CdP₂ (cadmium diphosphide) (Pna2₁) was studied in HSE06+D3, where its volume of the unit cell equals 269.3 Å³, its number of atoms in the cell equals 12 and its volume per atom equals 22.44 Å³.
Within LDA, Cu1 Ga2 Sn1 Sr1 (Imm2) is found to have a volume of the unit cell of 203.6 Å³, a number of atoms in the cell of 10 and a volume per atom of 20.36 Å³.
Within r2SCAN50, Cs1 Lu1 S2 (R3̄m) is found to have a volume of the unit cell (hexagonal axes) of 332.9 Å³ and a number of atoms in the cell of 12.
Be1 La1 Si1 (P6̄m2) was studied in PBE, where its volume of the unit cell (Z = 1) equals 60.75 Å³.
Within MACE-MPA-0 (machine-learned potential), BaSb2O6 (P4/mmm) is found to have a volume of the unit cell (9 atoms) of 132.3 Å³.
Within r2SCAN+rVV10, Ba3 In1 N1 (C2/m) is found to have a volume of the unit cell of 704.2 Å³, a number of formula units Z of 4 and a volume per atom of 35.21 Å³.
In4GaPAs4 (I4mm) was studied in LDA, where its volume of the unit cell (20 atoms) equals 420.4 Å³ and its volume per atom equals 21.02 Å³.
Be1 Hg1 Sb4 Si2 (I4̄) was studied in r²SCAN, where its volume of the unit cell (16 atoms) equals 436.6 Å³.
Heusler VCo₂Sn was studied in PET-OMat-S (machine-learned potential), where its volume of the unit cell equals 217.7 Å³, its number of atoms in the cell equals 16 and its volume per atom equals 13.61 Å³.
Within PET-OMat-S (machine-learned potential), hcp Co (P63/mmc) is found to have a volume of the unit cell of 21.58 Å³ and a number of atoms in the cell of 2.
O10 Sb3 Sn2 (C2/m) was studied in r²SCAN, where its volume of the unit cell (30 atoms) equals 401.1 Å³.
Ag2 H8 Sc1 Y1 (I4̄) was studied in PBEsol, where its volume of the unit cell equals 236.3 Å³ and its number of atoms in the cell equals 24.